* ZrMoO4 (P21/c, #14): DFT-r2SCAN total spin moment per formula unit 0.00 μB